## TiN(100)/1L-InSe junction
r²SCAN+rVV10 results
energy per unit area to separate the interface into unrelaxed slabs: 0.553 J/m²
interlayer distance: 3.03 Å
contact work function: 2.86 eV
sheet-induced vacuum level shift: 1.17 eV

## NbS2/1L-MoS2 junction
r²SCAN+rVV10 results
energy per unit area to separate the interface into unrelaxed slabs: 0.309 J/m²
interlayer distance: 3.27 Å
contact work function: 6.30 eV
sheet-induced vacuum level shift: -0.347 eV

## Ag(111)/1L-MoTe2 junction
r²SCAN+rVV10 results
energy per unit area to separate the interface into unrelaxed slabs: 0.785 J/m²
interlayer distance: 2.81 Å
contact work function: 4.30 eV

## In(101)/1L-MoSSe (S side down) junction
r²SCAN+rVV10 results
energy per unit area to separate the interface into unrelaxed slabs: 0.516 J/m²
interlayer distance: 3.011 Å
contact work function: 3.879 eV